| formula | symmetry | system | functional | result |
|---|---|---|---|---|
| rhombohedral BiSiTe3 | #148 | (01-15) surface plane, outermost layer Te, subsurface Te, Bi, Si and Te, from the bulk band edges | HSE06 | surface electron affinity 3.97 eV |
| Fe3Co3Ni2 | P2/c | 2 + 2 superlattice | PET-OMat-S (machine-learned potential) | bulk modulus 168 GPa |